When orthorhombic Ti2Fe7 (space group Fmmm) is calculated with PBEsol, the speed of sound (longitudinal, polycrystalline) is 5.736 km s⁻¹, the transverse sound velocity vt of the polycrystalline aggregate is 2.842 km s⁻¹ and the elastic Debye temperature θD is 418.0 K.

We ran a search for surface states (r²SCAN+rVV10) on monoclinic TlBSe3 (space group Cc) and found that its computed extent of unoccupied surface states into the band gap is 0.00 eV, its computed intrusion of filled surface bands into the bulk gap is 0.00 eV and its computed portion of the bandgap spanned by surface states is 0.00 eV.

When electrons in the conduction band of trigonal HgAs2 (space group P-3m1) is calculated with HSE06+SOC, the thermoelectric power (TEP) at 600 K with doping of 1e+18 per cubic centimetre is -122 μV/K, the thermoelectric power (TEP) at 600 K with doping of 1e+19 per cubic centimetre is -279 μV/K, the thermoelectric power (TEP) at 600 K with doping of 1e+20 per cubic centimetre is -157 μV/K and the thermoelectric power (TEP) at 600 K with doping of 1e+21 per cubic centimetre is -61 μV/K.

When Sr2Mn2O4Se (space group Pnma) is calculated with r²SCAN and HSE06, the high-frequency dielectric constant ε∞ is 4.39, the ionic dielectric constant is 8.02, the refr. index is 2.09, the birefringence magnitude is 0.211, the below-gap reflectance is 0.125 and the electronic polarizability is 19.4 Å³ per formula unit.

When Mn3Co3Sb4Te2 (space group P-3m1) is calculated with r2SCAN, the bulk modulus is 75 GPa.

We ran r²SCAN+rVV10 with HSE06 band edges on a zirconium atom occupying a lanthanum lattice site in orthorhombic BaLaAuTeSe2 (space group Cmcm) (remark: further charges may be stable) and found that its N_unpaired (q = +1) is 0.00 and its N_unpaired (q = 0) is 1.

When MnAl10 (space group Fd-3m) is calculated with r2SCAN, the average spin moment per Mn atom including induced moments is 1.96 Bohr magnetons.

We ran r2SCAN on La6ZnIn (space group I4/mmm) and found that its d ln M/d ln V is 1.40 and its bulk modulus is 32.8 GPa.

We ran HSE06 on rhombohedral InGaNSb (space group R3m) and found that its E_form is 0.14 eV atom⁻¹.

We ran r2SCAN on rhombohedral ScGaN2 (space group R-3m) and found that its computed smallest direct band-gap energy Eg,dir is 3.30 eV.

We ran r2SCAN on Na2Si2O5 (space group P21/c) and found that its dNN(Si–O) is 1.58 Å and its dNN(Na–O) is 2.29 Å.

We ran r2SCAN on monoclinic IrPt5Zn6 (space group P2/m) and found that its DOS at the Fermi level (SOC included) is 0.26 per eV per atom and its spin-orbit-corrected cohesive energy E_coh is 3.93 eV atom⁻¹.